Compound	Symmetry	Case	Theory	Remark	Result
tetragonal YB₂C	No. 135	-	r2SCAN meta-GGA	-	Im ε_inter at ħω = 3 eV 5.3; Im ε_inter at ħω = 5 eV 7.2
ZrPd5Al4	P4/mmm	-	r2SCAN meta-GGA	-	closest Pd–Al contact distance 2.59 Å; closest Zr–Pd contact distance 2.97 Å
monoclinic Sc₃ZrO₆	No. 11	-	r2SCAN meta-GGA	-	mean atomic volume 11 Å^3/atom
tetragonal BaFeAsO	No. 129	-	r2SCAN meta-GGA	-	average interband dielectric loss factor ε″ over the 800–2500 nm band 7.5
orthorhombic SrV₃O₇	No. 62	temperature: 300 K	r²SCAN+U	-	phononic part of the thermal conductivity for heat flow along the crystallographic a axis 1.6 W m⁻¹ K⁻¹; κL along b 4.6 W m⁻¹ K⁻¹; phonon thermal conductivity parallel to c 3.2 W m⁻¹ K⁻¹
orthorhombic V₂GaSn₂	No. 64	-	r2SCAN meta-GGA	metallic, and in good metals electrons carry most of the heat	Pugh's ductility index (B/G) 1.45; longitudinal sound velocity 5.03 km s⁻¹; transverse wave speed cT 3.01 km s⁻¹; average sound velocity 3.33 km s⁻¹; Debye characteristic temperature 380 K; κ_min 0.90 W m⁻¹ K⁻¹
CaLaPS	R3m	-	r²SCAN+rVV10 and r²SCAN	-	average longitudinal optical (LO) phonon energy 38 meV
Rh4Co	R-3m	-	BEEF-vdW	-	computed electronic band gap 0.0 eV
cubic diamond (C)	-	Vac_C center	HSE06 hybrid DFT	shallow levels aren't counted	most positive stable charge state 2 e; minimum stable charge -2 e
tetragonal Pd₆SnAs	No. 123	-	r2SCAN meta-GGA	-	ρλ figure of merit along the worst transport axis 22.8 ×10⁻¹⁶ Ω m²
orthorhombic ZnBeS₂	No. 33	-	r2SCAN meta-GGA	signs depend on the cell's orientation	ionic contribution to the electro-optic coefficient r33 -0.25 pm/V; ionic contribution to the electro-optic coefficient r23 -0.04 pm/V; ionic contribution to the electro-optic coefficient r42 0.01 pm/V; ionic contribution to the electro-optic coefficient r51 -0.02 pm/V; ionic contribution to the electro-optic coefficient r13 0.09 pm/V
trigonal HfGeSi₂O₈	No. 143	+1.6% (0001) biaxial strain	TPSS	-	mean atomic volume 20 Å^3/atom